First-principles data

Compound	Space group	Functional	Net moment [μB/formula unit]
ThNi2P2	Pnma	DFT (r2SCAN)	0.00